DFT results

Within r2SCAN+rVV10, the hafnium tritelluride (001) [P2₁/m]/germanium dioxide (110) [P4₂/mnm] interface (remark: this method failed a lab check: work of separation) is found to have a work of separation of 0.328 J/m^2. Within r2SCAN+rVV10, rhodium(001) in contact with tantalum(V) nitride (011) (pseudobrookite type) (remark: this method failed its lab check) is found to have a work of separation of 2.68 J/m^2, a work of adhesion (capped at twice the metal surface energy) of 2.68 J/m^2 and a contact angle θ of 97 deg. Within r2SCAN+rVV10, TiN(001) on TaB(111) (CrB structure) is found to have a work of separation of 2.35 J/m^2, a work of adhesion (capped at twice the metal surface energy) of 2.35 J/m^2, a contact angle θ of 71 deg and an equilibrium interface separation d_eq of 2.17 angstrom. the alumina(100) [C2/m]/AlInN₂(100) [Pmc2₁] [wurtzite (11-20)] interface was studied in r2SCAN+rVV10, where its work of separation equals 0.899 J/m^2, its minimum distance across the interface d_min equals 1.97 angstrom and its interfacial dipole shift equals -0.982 eV. Ru(0001) on VN(001) (rock salt structure) was studied in r2SCAN+rVV10, where its work of separation equals 2.65 J/m^2, its work of adhesion (capped at twice the metal surface energy) equals 2.65 J/m^2, its contact angle θ equals 100 deg and its equilibrium interface separation d_eq equals 2.04 angstrom. the scandium diboride (101̄1) [P6/mmm]/Ru₅Si₃(010) [Pbam] interface was studied in r2SCAN+rVV10, where its work of separation equals 3.68 J/m^2, its minimum distance across the interface d_min equals 2.04 angstrom and its work function difference (ScB₂ minus Ru₅Si₃) equals -0.76 eV. Within r2SCAN+rVV10, the aluminum antimonide (110) [F4̄3m]/gallium(III) selenide (010) [Cc] interface is found to have a work of separation of 0.537 J/m^2, a minimum distance across the interface d_min of 2.46 angstrom and an interfacial dipole shift of 0.00765 eV. Within r2SCAN+rVV10, the germanium(111) [Fd3̄m]/CaIn₂P₂(0001) [P6₃/mmc] interface is found to have a work of separation of 2.81 J/m^2, a minimum distance across the interface d_min of 2.62 angstrom and an interfacial dipole shift of 0.695 eV. the PtSn(101̄0) [P6₃/mmc]/zirconium dodecaboride (100) [Fm3̄m] interface was studied in r2SCAN+rVV10, where its work of separation equals 1.83 J/m^2, its minimum distance across the interface d_min equals 2.32 angstrom and its work function difference (PtSn minus ZrB₁₂) equals -0.323 eV. Within r2SCAN+rVV10, the ZrIr₃(110) [Pm3̄m]/copper germanium selenide (010) [Cc] interface (remark: this method failed a lab check: work of separation) is found to have a work of separation of 3.08 J/m^2. Within r2SCAN+rVV10, the disilicon dinitride oxide (110) [Cmc2₁]/gallium fluoride (011̄2) [R3̄c] interface is found to have a work of separation of 1.86 J/m^2, a minimum distance across the interface d_min of 1.67 angstrom and an interfacial dipole shift of -2.25 eV. the ruthenium(0001) [P6₃/mmc]/potassium selenide (111) [Fm3̄m] interface was studied in r2SCAN+rVV10 (remark: this method failed a lab check: work of separation), where its work of separation equals 0.76 J/m^2.